First-principles data

1. Al2FeNb (P4/mmm, no. 123): r²SCAN with spin–orbit coupling m_orb(Nb) for M ∥ c -0.005 μ_B, niobium orbital moment m_orb for S ∥ a -0.003 μ_B
2. ClLiO2 (Cmcm, no. 63), at 3 GPa: r²SCAN+D3(BJ) lowest ω_opt(Γ) (< 0 if imaginary) 46.06 cm-1
3. Mn3VO8 (Cmc21): r²SCAN+U stiffness matrix element C44 72.8 GPa, stiffness matrix element C55 57.6 GPa, stiffness matrix element C66 93.1 GPa
4. CaMg8 (I4/mmm): r²SCAN with the coupling to phonons r2SCAN electronic specific heat coefficient γ, including any spin-orbit correction 12.44 mJ/(mol K²)
5. AsCoHO5Sr (P2_12_12_1, no. 19): r²SCAN+U stiffness matrix element C11 150 GPa, stiffness matrix element C12 60.3 GPa, stiffness matrix element C13 59.4 GPa, stiffness matrix element C22 126 GPa, stiffness matrix element C23 50.0 GPa, stiffness matrix element C33 195 GPa
6. Au2GeO3 (Cc, no. 9): DFT (PBEsol) mean atomic volume 15.0 Å^3/atom
7. Lu2S2Se (Immm): DFT (PBEsol) incompressibility 56 GPa
8. BGaN2 (P-4m2, no. 115): vdW-DF2 electron band mass 0.48 m_e